According to r²SCAN + spin-orbit coupling, C16H12N4O2S in P-1, No. 2 has a spin splitting of the valence band of 0.00 meV, a linear spin-splitting coefficient for holes of 0.00 eV Å, a conduction-band spin splitting Δ_c of 0.00 meV and a CB spin-splitting coefficient α of 0.00 eV Å.
According to r²SCAN + spin-orbit coupling, BrHK2O in P2_1/m, No. 11 has a spin splitting of the valence band of 0.00 meV, a linear spin-splitting coefficient for holes of 0.00 eV Å, a conduction-band spin splitting Δ_c of 0.00 meV and a CB spin-splitting coefficient α of 0.00 eV Å.
According to r²SCAN + spin-orbit coupling, C13H12HgN8 in P-1 has a spin splitting of the valence band of 0.00 meV, a linear spin-splitting coefficient for holes of 0.00 eV Å, a conduction-band spin splitting Δ_c of 0.00 meV and a CB spin-splitting coefficient α of 0.00 eV Å.
At the r²SCAN + spin-orbit coupling level, Ga2Mg2S3Se2 in P-3m1, No. 164 shows a spin splitting of the valence band of 0.00 meV, a linear spin-splitting coefficient for holes of 0.00 eV Å, a conduction-band spin splitting Δ_c of 0.00 meV and a CB spin-splitting coefficient α of 0.00 eV Å.
According to r²SCAN + spin-orbit coupling, BrCl4LiSn2 in C2/m, No. 12 has a spin splitting of the valence band of 0.00 meV, a linear spin-splitting coefficient for holes of 0.00 eV Å, a conduction-band spin splitting Δ_c of 0.00 meV and a CB spin-splitting coefficient α of 0.00 eV Å.
According to r²SCAN + spin-orbit coupling, Cl2FKMg in P4/mmm, No. 123 has a spin splitting of the valence band of 0.00 meV, a linear spin-splitting coefficient for holes of 0.00 eV Å, a conduction-band spin splitting Δ_c of 0.00 meV and a CB spin-splitting coefficient α of 0.00 eV Å.
According to r²SCAN + spin-orbit coupling, F3Rh in R-3c, No. 167 has a spin splitting of the valence band of 0.00 meV, a linear spin-splitting coefficient for holes of 0.00 eV Å, a conduction-band spin splitting Δ_c of 0.00 meV and a CB spin-splitting coefficient α of 0.00 eV Å.
According to r²SCAN + spin-orbit coupling, InRbS2 in C2/c, No. 15 has a spin splitting of the valence band of 0.00 meV, a linear spin-splitting coefficient for holes of 0.00 eV Å, a conduction-band spin splitting Δ_c of 0.00 meV and a CB spin-splitting coefficient α of 0.00 eV Å.
At the r²SCAN + spin-orbit coupling level, C12H14ClN5O4 in P-1, No. 2 shows a spin splitting of the valence band of 0.00 meV, a linear spin-splitting coefficient for holes of 0.00 eV Å, a conduction-band spin splitting Δ_c of 0.00 meV and a CB spin-splitting coefficient α of 0.00 eV Å.
At the r²SCAN + spin-orbit coupling level, Cl4LaLi in I4_1/a, No. 88 shows a spin splitting of the valence band of 0.00 meV, a linear spin-splitting coefficient for holes of 0.00 eV Å, a conduction-band spin splitting Δ_c of 0.00 meV and a CB spin-splitting coefficient α of 0.00 eV Å.
According to r²SCAN + spin-orbit coupling, ClLaO4S in P2_1/c, No. 14 has a spin splitting of the valence band of 0.00 meV, a linear spin-splitting coefficient for holes of 0.00 eV Å, a conduction-band spin splitting Δ_c of 0.00 meV and a CB spin-splitting coefficient α of 0.00 eV Å.
At the r²SCAN + spin-orbit coupling level, Al2As3Na3 in Cmcm, No. 63 shows a spin splitting of the valence band of 0.00 meV, a linear spin-splitting coefficient for holes of 0.00 eV Å, a conduction-band spin splitting Δ_c of 0.00 meV and a CB spin-splitting coefficient α of 0.00 eV Å.